Calculated properties

formula; symmetry; theory; remark; result
Pd2La2GeAs; P-6m2; PBEsol; -; "unit-cell volume (Z = 1) 132.0 Å³; volume per atom 22.01 Å³"
IrRuGeSi; P4mm; MACE-MPA-0 (machine-learned potential); -; unit-cell volume (Z = 1) 54.45 Å³
NbBi2KO6; C2/m; PBEsol; -; unit-cell volume (40 atoms) 613.4 Å³
wurtzite AlP; P63mc; PET-MAD-S 1.6+D3(BJ) (machine-learned potential); -; "unit-cell volume 81.25 Å³; number of formula units Z 2"
IrNaF6; R-3m; r²SCAN; -; "unit-cell volume (hexagonal axes) 320.9 Å³; number of atoms in the cell 24"
HgCa2; Pnma; r²SCAN+rVV10; -; "unit-cell volume 367.8 Å³; number of formula units Z 4"
BeHg3S2Se2; Cmm2; LAK; -; "unit-cell volume (Z = 2) 407.8 Å³; volume per atom 25.49 Å³"
antifluorite Li2S; -; r²SCAN; -; "unit-cell volume 187.0 Å³; number of atoms in the cell 12"
VGdO4; Ia-3d; r²SCAN; -; "unit-cell volume 1945 Å³; number of formula units Z 24"
In3Te2; C2/m; r²SCAN; -; "unit-cell volume 309.7 Å³; number of atoms in the cell 10"
HfZrN2; P4/nmm; PBE; -; unit-cell volume (8 atoms) 95.56 Å³
RbCdBr3; Pnma; r²SCAN+rVV10; -; "unit-cell volume 615.0 Å³; number of atoms in the cell 20"
TbPo; Fm-3m; r²SCAN+rVV10; -; unit-cell volume (8 atoms) 250.5 Å³
KHPO3F; P21; r²SCAN+rVV10; -; "unit-cell volume (14 atoms) 187.2 Å³; volume per atom 13.37 Å³"
Pt5TiSi; P4/mmm; r²SCAN; -; unit-cell volume (7 atoms) 106.5 Å³
HgGa2Te2Se2; P1; PBEsol; -; unit-cell volume (7 atoms) 199.1 Å³
Cu3LiSSe; P3m1; r²SCAN+SOC; -; "unit-cell volume 123.3 Å³; number of formula units Z 1"
Rb2BrF7; C2/c; r²SCAN; -; "unit-cell volume 666.8 Å³; number of formula units Z 4"
C3Sb5As; R-3m; r²SCAN+rVV10; -; "unit-cell volume (hexagonal axes) 1318 Å³; number of formula units Z 6"
W2Fe4MgBa5KRbO19; P63mc; r²SCAN; -; "unit-cell volume 960.3 Å³; number of formula units Z 2; volume per atom 14.55 Å³"
NbW3S5Se3; P3m1; r²SCAN+D3(BJ); -; unit-cell volume (12 atoms) 230.6 Å³
MoV; Pm-3m; optB88-vdW; -; "unit-cell volume (Z = 1) 29.04 Å³; volume per atom 14.52 Å³"
B2NSb; R3m; PBE; -; "unit-cell volume (hexagonal axes) 149.3 Å³; number of formula units Z 3; volume per atom 12.44 Å³"
Ga2CoY; Cmcm; PBE; -; unit-cell volume (16 atoms) 279.4 Å³
argyrodite GaAg9Se6; P213; r²SCAN+rVV10; -; "unit-cell volume 1367 Å³; number of atoms in the cell 64"
C8H3Br2NO2; P-1; r²SCAN+rVV10; -; "unit-cell volume 848.0 Å³; number of atoms in the cell 64"
B2 TiCo; Pm-3m; revTPSS; -; "unit-cell volume 25.74 Å³; number of formula units Z 1"
YTi7Si8O28; P1; r²SCAN+U; -; unit-cell volume (Z = 1) 495.0 Å³
AlB4P5; Cm; PET-OMAD-S (machine-learned potential); doubtful: the cell isn't fully relaxed; unit-cell volume (20 atoms) 260.4 Å³
Cr2FeS4; C2/m; LDA; -; "unit-cell volume 176.5 Å³; number of atoms in the cell 14"
MgMnSe2; Cm; PET-OMat-S (machine-learned potential); -; "unit-cell volume 632.3 Å³; number of formula units Z 6"
Zn5S3TeSe; P1; MACE-MPA-0 (machine-learned potential); -; "unit-cell volume 225.6 Å³; number of formula units Z 1; volume per atom 22.56 Å³"